Calculated properties

Q: What does r²SCAN+rVV10 give for TiSn2As4 [P2_1/m, #11]?
A: The volumetric mass density is 6.61 g/cm^3, the energy above the lowest-energy combination of other phases is 102 meV/atom, the cohesive energy of the solid is 3.71 eV per atom and the density of states at the Fermi level is 0.33 per eV per atom.

Task: estimate the DFT-PBEsol result for Hf2SiGe [Pmc21].
Answer: volumetric mass density 10.96 g/cm^3, average nearest-neighbour interatomic distance 2.617 angstrom, a-axis length 3.832 angstrom, unit cell dimension b 5.260 angstrom, unit cell dimension c 6.878 angstrom and mean bond length between the Hf site and its 7 nearest neighbours 2.762 angstrom

Q: What does r²SCAN+rVV10 give for Si0.55Al0.24B0.21O1.06N0.476 glass (remark: a learned potential made the glass)?
A: The gravimetric density is 2.518 g/cm^3, the E-modulus is 107.548 GPa, the mean coordination of the cations is 3.802, the bond length (mean) is 1.669 angstrom and the formation energy per atom (E_form) is -2.255 eV per atom.

Task: estimate the DFT-r2SCAN result for HfTa2Nb2W12Os2 [Cmmm].
Answer: volumetric mass density 17.76 g/cm^3, energy above the lowest-energy combination of other phases 12 meV/atom, cohesive energy of the solid 7.91 eV per atom and density of states at the Fermi level 0.34 per eV per atom